Computed values

formula & space group & functional & result \\
\hline
Zn3Mg4O7 & R-3m & rigid-ion Morse (force field) & conventional cell volume (hexagonal axes) 391.5 Å³; number of formula units Z 3 \\
AlGaPd & F-43m & DFT (r2SCAN) & conventional cell volume 205.5 Å³; number of atoms in the cell 12 \\
InCuAgMg & F-43m & DFT (r2SCAN) & volume of the unit cell 275.9 Å³; number of formula units Z 4; volume per atom 17.25 Å³ \\
ilmenite-type ZnTiO3 & R-3 & r2SCAN+U & unit cell volume (hexagonal axes) 309.9 Å³; number of formula units Z 6 \\
LaMg2Lu & Fm-3m & DFT (r2SCAN) & volume of the conventional unit cell 456.4 Å³; number of formula units Z 4 \\
GeSi6C6Sn & R3m & DFT (PBEsol) & volume of the unit cell (hexagonal axes) 511.8 Å³; number of formula units Z 3 \\
SnSi2O6 & C222 & DFT (LDA) & cell volume 287.1 Å³; number of formula units Z 2 \\
Zn3Hf & I4/mmm & DFT (r2SCAN) & volume of the unit cell (8 atoms) 125.6 Å³; volume per atom 15.70 Å³ \\
Mo2N3 & Cm & MACE-MPA-0 (machine-learned potential) & cell volume (Z = 4) 223.0 Å³ \\
BiCu4O4 & P-1 & r2SCAN+rVV10 & unit cell volume 226.6 Å³; number of formula units Z 2 \\
CoAl2 & P-3m1 & MACE-MPA-0 (machine-learned potential) & unit cell volume 40.55 Å³; number of formula units Z 1 \\
Mg4B6O12Te & I-43m & DFT (r2SCAN) & unit cell volume 475.6 Å³; number of formula units Z 2 \\
GaInN2 & P-4m2 & PW91 & unit cell volume 55.20 Å³; number of formula units Z 1; volume per atom 13.80 Å³ \\
Ti2MoC2Si & P-6m2 & PET-OMat-S (machine-learned potential) & volume of the conventional unit cell 143.6 Å³; number of atoms in the cell 12 \\
InAc3N & Pm-3m & DFT (PBEsol) & cell volume 146.9 Å³; number of formula units Z 1; volume per atom 29.39 Å³ \\
NaCaPbNbO6 & F-43m & TPSS & unit cell volume 562.3 Å³; number of formula units Z 4; volume per atom 14.06 Å³ \\